First-principles data

With r²SCAN+rVV10, we obtain for 15R-zinc monosulfide a conventional cell volume (hexagonal axes, 30 atoms) of 580.5 Å³ and a volume per atom of 19.35 Å³. With DFT-PBEsol, we obtain for AlRh₅Ti₄ [P4/mmm] a unit cell volume (10 atoms) of 141.8 Å³. Calculations on AlC₃Ho₃ [Pnma] with r²SCAN+D4 yield a unit cell volume of 424.5 Å³ and a number of atoms in the cell of 28. With r²SCAN+rVV10, we obtain for LaYHfSe5 [Pmc21] a cell volume (Z = 2) of 393.8 Å³. With DFT-PBEsol, we obtain for rock-salt sodium hydride a unit cell volume of 110.0 Å³, a number of formula units Z of 4 and a volume per atom of 13.75 Å³. With DFT-PBEsol, we obtain for Cs2AuSbCl6 [P4/mmm] a unit-cell volume (10 atoms) of 302.3 Å³. Calculations on lithium metastannate [Cmmm] with DFT-r2SCAN yield a unit cell volume of 124.2 Å³, a number of formula units Z of 2 and a volume per atom of 10.35 Å³. Calculations on Cu4UO5 [I4/m] with DFT-r2SCAN yield a unit cell volume of 236.5 Å³ and a number of formula units Z of 2. Calculations on LaO₂Rb [R3̄m] with LAK yield a volume of the unit cell (hexagonal axes) of 242.6 Å³ and a number of atoms in the cell of 12. Calculations on Ir₂SeTe₃Zr₁₂ [P6̄] with DFT-PBEsol yield a unit cell volume (18 atoms) of 372.8 Å³. With DFT (LDA), we obtain for Cd₃Ga₂ [P3̄m1] a volume of the unit cell of 105.9 Å³, a number of atoms in the cell of 5 and a volume per atom of 21.17 Å³. With DFT-PBEsol, we obtain for Au₂GeSe₃ [Cc] a volume of the unit cell (24 atoms) of 566.8 Å³. With DFT-HSE06, we obtain for Mg₄O₅V [C2/m] a unit cell volume of 188.2 Å³, a number of atoms in the cell of 20 and a volume per atom of 9.410 Å³. Calculations on CSiZr₂ [Pmmn] with DFT-r2SCAN yield a cell volume (Z = 2) of 130.2 Å³. With r²SCAN+SOC, we obtain for AsRhS [Pmn2₁] a volume of the conventional unit cell (Z = 2) of 101.0 Å³. With DFT-r2SCAN, we obtain for Ba₃La₄O₉ [R3] a cell volume (hexagonal axes, 48 atoms) of 947.0 Å³. Calculations on NbMo3 [Immm] with DFT-r2SCAN yield a volume of the unit cell of 129.2 Å³, a number of formula units Z of 2 and a volume per atom of 16.15 Å³. Calculations on In5GaP5Bi [Pmm2] with DFT-r2SCAN yield a unit cell volume (Z = 1) of 319.2 Å³ and a volume per atom of 26.60 Å³. With DFT-r2SCAN, we obtain for Bi₂Na₃PuS₆ [C2/m] a conventional cell volume of 574.6 Å³ and a number of atoms in the cell of 24. With DFT-HSE06, we obtain for AuCuSi₂Sr [I4̄m2] a unit cell volume of 186.8 Å³ and a number of atoms in the cell of 10. Calculations on Cl₃GeTl [R3m] with r²SCAN+rVV10 yield a volume of the conventional unit cell (hexagonal axes) of 446.6 Å³ and a number of formula units Z of 3. With PET-OMAD-S (machine-learned potential), we obtain for MoN₂Zr [P6̄m2] a unit cell volume of 42.70 Å³ and a number of atoms in the cell of 4. With EAM (force field), we obtain for aluminium a cell volume V of 65.55 Å³ and a number of atoms in the cell of 4. With DFT-r2SCAN, we obtain for elpasolite caesium lithium yttrium chloride [Fm3̄m] a volume of the conventional unit cell of 1149 Å³, a number of formula units Z of 4 and a volume per atom of 28.73 Å³.